## ZnSb₂ in #141
DFT (r2SCAN) results
remark: without scattering by electrons; metallic, and in good metals electrons carry most of the heat; the lattice part leaves out scattering by electrons, so may be too high
κ_L along a at room temperature (BTE, r2SCAN): 15.53 W/mK
lattice thermal cond. κ_latt ∥ b (T = 300 K, r2SCAN, Boltzmann eq.): 15.53 W/mK
phonon thermal conductivity along the c axis at room temperature from r2SCAN Boltzmann transport calculations: 9.62 W/mK
average LTC at room temperature excluding isotope scattering, from r2SCAN Boltzmann transport calculations: 13.82 W/mK
LTC in the direction of easiest heat flow at room temperature from the phonon Boltzmann equation at the r2SCAN level: 15.53 W/mK